r²SCAN+U gives ZnFeInO₄ (space group P2₁/c) a net magnetization of 0.00 μB/atom.
HSE gives KCd₃InTe₅ (space group P2₁3) a net magnetization of 0.00 μB/atom.
r²SCAN gives VP₂ (space group C2/m) a net magnetization of 0.00 μB/atom.
r²SCAN gives Gd₃YO₆ (space group R3̄) a net magnetization of 0.00 μB/atom.
r²SCAN predicts that BaLaCuO₄ (space group I4mm) has a net magnetization of 0.00 μB/atom.
r²SCAN+U gives Sr₃LaCo₄O₁₂ (space group Pm) a net magnetization of 0.00 μB/atom.
GGA-PBEsol gives Ni₂Pd₁₁InTe₄ (space group P4/mmm) a net magnetization of 0.00 μB/atom.
HSE predicts that CsNaCrCl6 (space group P312) has a net magnetization of 0.22 μB/atom.
GGA-PBEsol gives Pd₃CoPtNi₅ (space group Pm) (+1.5% biaxial strain in the (001) plane) a net magnetization of 0.65 μB/atom.
r²SCAN predicts that Ca8N (space group Fm-3m) has a net magnetization of 0.10 μB/atom.
rev-vdW-DF2 gives ordered Sn₀.₇₅Ge₀.₂₅O₂ (space group Immm) a net magnetization of 0.00 μB/atom.
r²SCAN predicts that ZrPb (space group Cmcm) has a net magnetization of 0.00 μB/atom.
r²SCAN gives LaAg₂F₈ (space group I422) a net magnetization of 0.09 μB/atom.
r²SCAN+rVV10 predicts that Cs3LiPu2S6 (space group C2/m) has a net magnetization of 0.67 μB/atom.
r²SCAN+D4 predicts that CuTe₂ (space group Pa3̄) has a net magnetization of 0.00 μB/atom.
r²SCAN predicts that P3TeO9 (space group Cc) has a net magnetization of 0.08 μB/atom.
r²SCAN+rVV10 gives CaTa₂F₁₂ (space group P2₁) a net magnetization of 0.00 μB/atom.
r²SCAN+U predicts that Ni2MoO5 (space group P-1) (remark: the magnetic order is undecided) has a net magnetization of 0.25 μB/atom.
HSEsol gives the (001) surface plane of alpha-PbCl2-type MnF₂ (13.7 Å film) (remark: not the ground state) a net magnetization of 1.67 μB/atom.
r²SCAN+U gives Sr₃Fe₃TaSi₂O₁₄ (space group P321) a net magnetization of 0.22 μB/atom.
r²SCAN gives Ni₇As (space group Fm3̄m) a net magnetization of 0.49 μB/atom.
r²SCAN+rVV10 gives In₂AlP₃ (space group Imm2) a net magnetization of 0.00 μB/atom.
r²SCAN+D3 predicts that Na₇Co₂O₆ (space group C2/c) (remark: in its own antiferromagnetic order) has a net magnetization of 0.00 μB/atom.
r²SCAN predicts that PuSeF (space group P2₁/m) has a net magnetization of 0.00 μB/atom.